Na2CaOsCl8 (P2/m) / r²SCAN+rVV10 / hole eff. mass (17° from [10$\bar{1}$]) 23 m_0 / hole eff. mass (15° from [101]) 45 m_0
chromium tantalate (I4$_1$md), at 600 K / r²SCAN+U / phonon thermal conductivity along the a axis 6.7 W m-1 K-1 / κ$_L$ along b 6.7 W m-1 K-1 / c-axis phonon thermal conductivity k$_{ph}$ 7.8 W m-1 K-1